DFT results

At the PET-MAD (a learned potential that was trained on r2SCAN), at its own relaxed structure and not DFT's level, orthorhombic silicon disulfide (Ibam, No. 72) shows a cell volume V (Z = 4) of 319.2 Å³ and a volume per atom of 26.60 Å³.

According to DFT (r2SCAN), tetragonal Tl5Pb4 (I4/mmm, No. 139) has a cell volume V (18 atoms) of 553.3 Å³.

According to DFT (r2SCAN), NaCuO (I4/mmm) has a cell volume V (24 atoms) of 357.1 Å³.

At the r2SCAN+U level, triclinic Lu24Cu23InO72 (P-1, No. 2) shows a cell volume V (120 atoms) of 1312 Å³.

At the r2SCAN+U level, trigonal gallium vanadate (P3121, No. 152) shows a cell volume V of 278.3 Å³, a number of atoms in the cell of 18 and a volume per atom of 15.46 Å³.

At the r2SCAN+rVV10 level, tetragonal Cu5Se3 (I4/mmm, No. 139) shows a cell volume V of 270.2 Å³ and a number of atoms in the cell of 16.

According to HSEsol, cubic Hg26BeS27 (F-43m, No. 216) has a cell volume V of 5296 Å³ and a number of formula units Z of 4.

According to r2SCAN+rVV10, cubic thorium monotelluride (Fm-3m, No. 225) has a cell volume V (8 atoms) of 249.4 Å³.

At the vdW-DF-C09 level, NiAs-type palladium antimonide shows a cell volume V (Z = 2) of 82.75 Å³.

According to r2SCAN+rVV10, anti-K2NiF4-type Ca4Sb2O has a cell volume V of 353.2 Å³, a number of atoms in the cell of 14 and a volume per atom of 25.23 Å³.

According to PBE0, monoclinic Na2CdGeTe2Se2 (C2, No. 5) has a cell volume V (16 atoms) of 460.9 Å³.

At the HSE06+D3(BJ) level, RaGa2H6 (R3m) shows a cell volume V (hexagonal axes, 27 atoms) of 430.0 Å³.

At the rev-vdW-DF2 level, tetragonal Pt2PI (P-4m2, No. 115) shows a cell volume V of 90.00 Å³, a number of formula units Z of 1 and a volume per atom of 22.50 Å³.

According to rVV10, monoclinic tin monoselenide (P21/m, No. 11) has a cell volume V of 114.1 Å³, a number of formula units Z of 2 and a volume per atom of 28.54 Å³.

According to DFT (r2SCAN), hexagonal Mo3Ni3Ge2P (P-62m, No. 189) has a cell volume V of 116.5 Å³, a number of atoms in the cell of 9 and a volume per atom of 12.95 Å³.

At the PBE+D3(BJ) level, rhombohedral InAlO3 (R32, No. 155) shows a cell volume V (hexagonal axes, Z = 6) of 321.7 Å³ and a volume per atom of 10.72 Å³.

At the DFT (r2SCAN) level, hexagonal Hf3Ni2CuAl3 (P-62m, No. 189) shows a cell volume V of 140.9 Å³, a number of formula units Z of 1 and a volume per atom of 15.66 Å³.

At the DFT (r2SCAN) level, hexagonal ordered LiTa0.5Nb0.5S2 (P-6m2, No. 187) shows a cell volume V (8 atoms) of 126.1 Å³.

According to PET-OMat-S+D3(BJ) (machine-learned potential), wurtzite AlN (P63mc) has a cell volume V of 41.61 Å³, a number of atoms in the cell of 4 and a volume per atom of 10.40 Å³.

At the PBE+U level, trigonal GeFe4O7 (P3, No. 143) shows a cell volume V of 271.0 Å³ and a number of formula units Z of 2.

According to rev-vdW-DF2, monoclinic InGa5Te3Se3 (Cm, No. 8) has a cell volume V (24 atoms) of 689.5 Å³.

According to DFT (r2SCAN), Zr2InS (R3m) has a cell volume V (hexagonal axes) of 249.9 Å³ and a number of atoms in the cell of 12.

At the DFT (r2SCAN) level, orthorhombic Na2GaTeO4F3 (Imma, No. 74) shows a cell volume V (44 atoms) of 526.7 Å³ and a volume per atom of 11.97 Å³.

According to DFT-PBEsol, monoclinic SbTaO4 (Pc, No. 7) has a cell volume V of 157.6 Å³, a number of atoms in the cell of 12 and a volume per atom of 13.13 Å³.

At the PBEsol+D3(BJ)-ATM level, tetragonal Al2Te5 (I4/m, No. 87) shows a cell volume V of 397.5 Å³ and a number of formula units Z of 2.

According to PET-OMat-S (machine-learned potential), monoclinic InGa3P3As (Cm, No. 8) has a cell volume V of 366.0 Å³ and a number of formula units Z of 2.

At the DFT-PBEsol level, trigonal Zn3SSe2 (P3m1, No. 156) shows a cell volume V (6 atoms) of 127.3 Å³ and a volume per atom of 21.22 Å³.

According to DFT (r2SCAN), hexagonal HfPdGe (P-62m, No. 189) has a cell volume V of 151.7 Å³ and a number of atoms in the cell of 9.

At the RPBE level, Hg2HfSe4 (I-4) shows a cell volume V of 462.3 Å³, a number of atoms in the cell of 14 and a volume per atom of 33.02 Å³.

At the DFT (r2SCAN) level, RaBa2HfO5 (P4mm) shows a cell volume V of 164.9 Å³, a number of atoms in the cell of 9 and a volume per atom of 18.32 Å³.

At the DFT (r2SCAN) level, hexagonal AgAsO3 (P6322, No. 182) shows a cell volume V of 238.4 Å³ and a number of formula units Z of 4.

At the DFT (r2SCAN) level, monoclinic MgHfSi2O7 (C2, No. 5) shows a cell volume V of 250.1 Å³ and a number of formula units Z of 2.